DFT results

formula & symmetry & case & theory & remark & result \\
\hline
trigonal MoAlGe & P3$_{2}$12, trigonal & cell parameters taken from MoSiGe & r2SCAN & - & mean density of states in a window of roughly ±0.2 eV centred on E$_{F}$ 0.555 states/eV per atom \\
rhombohedral CaScS$_{2}$ & R$\bar{3}$m, rhombohedral & - & SCAN & - & mean density of states in a window of roughly ±0.2 eV centred on E$_{F}$ 0.421 states/eV per atom; avg. Fermi velocity v$_{F}$ 5.122 10⁵ m/s \\
A15 V3Pb & Pm-3n & - & HSE06 & - & mean density of states in a window of roughly ±0.2 eV centred on E$_{F}$ 0.701 states/eV per atom \\
rhombohedral La$_{2}$RhSe & R$\bar{3}$m, rhombohedral & - & HSE06 & - & mean density of states in a window of roughly ±0.2 eV centred on E$_{F}$ 0.539 states/eV per atom; avg. Fermi velocity v$_{F}$ 4.803 10⁵ m/s \\
hexagonal Pt$_{2}$In & P6$_{3}$/mmc, hexagonal & (0001) plane strained biaxially by +2%, remaining dimensions unchanged & LDA (VWN) & - & mean density of states in a window of roughly ±0.2 eV centred on E$_{F}$ 0.369 states/eV per atom \\
tetragonal Zr$_{2}$Sn & I4/mcm, tetragonal & (101) surface, film 6.6 angstroms in thickness & PBEsol & - & mean density of states in a window of roughly ±0.2 eV centred on E$_{F}$ 1.235 states/eV per atom \\
tetragonal ReRh$_{5}$Ni$_{2}$ & I4/mmm, tetragonal & at 8 gigapascals & mBEEF & - & mean density of states in a window of roughly ±0.2 eV centred on E$_{F}$ 0.904 states/eV per atom; spin polarisation near the Fermi level -19.98 %; max. atomic spin moment m$_{s}$ 0.735 μB \\
cubic BaNiSn & P2$_{1}$3, cubic & (001) surface, film 10.3 angstroms in thickness & MGGAC & - & mean density of states in a window of roughly ±0.2 eV centred on E$_{F}$ 0.529 states/eV per atom \\
rhombohedral Sc$_{2}$TeS & R3m, rhombohedral & +1% (11$\bar{2}$0) biaxial strain & HSE06 & doubtful: the average over energy may be far from the value at the Fermi level itself, and can even change the other way & mean density of states in a window of roughly ±0.2 eV centred on E$_{F}$ 0.157 states/eV per atom \\
TiV & P4/nmm & (001) surface, 19.3 Å film & r2SCAN & - & mean density of states in a window of roughly ±0.2 eV centred on E$_{F}$ 1.536 states/eV per atom \\
tetragonal Ti$_{2}$Rh & I4/mmm, tetragonal & under uniaxial strain of -1.5% in the [001] direction & LDA & - & mean density of states in a window of roughly ±0.2 eV centred on E$_{F}$ 0.520 states/eV per atom; avg. Fermi velocity v$_{F}$ 3.862 10⁵ m/s \\
cubic Mn$_{5}$Al$_{3}$ & Im$\bar{3}$m, cubic & - & r²SCAN+rVV10 & - & mean density of states in a window of roughly ±0.2 eV centred on E$_{F}$ 0.650 states/eV per atom; spin polarisation near the Fermi level -33.16 %; max. atomic spin moment m$_{s}$ 3.505 μB \\
tetragonal Fe$_{5}$Co$_{4}$Ni & P4/m, tetragonal & applied [100]–[001] shear of +1.5% & optPBE-vdW & - & mean density of states in a window of roughly ±0.2 eV centred on E$_{F}$ 0.994 states/eV per atom; spin polarisation near the Fermi level -72.39 %; max. atomic spin moment m$_{s}$ 2.664 μB \\
tetragonal titanium tritelluride (TiTe$_{3}$) & P4/mmm, tetragonal & - & SCAN & - & mean density of states in a window of roughly ±0.2 eV centred on E$_{F}$ 0.464 states/eV per atom; spin polarisation near the Fermi level 44.56 %; max. atomic spin moment m$_{s}$ 1.725 μB \\
SrCuO2 & Cmcm & - & r²SCAN+D3(BJ) & - & mean density of states in a window of roughly ±0.2 eV centred on E$_{F}$ 0.167 states/eV per atom \\
cubic MnNiSn & F$\bar{4}$3m, cubic & - & LDA & - & mean density of states in a window of roughly ±0.2 eV centred on E$_{F}$ 0.677 states/eV per atom; avg. Fermi velocity v$_{F}$ 4.613 10⁵ m/s; spin polarisation near the Fermi level -11.77 %; max. atomic spin moment m$_{s}$ 3.751 μB \\